DFT results

We ran RPBE on BaPd2As2 (C2/m) and found that its cell volume is 228.3 Å³, its number of formula units Z is 2 and its volume per atom is 22.83 Å³.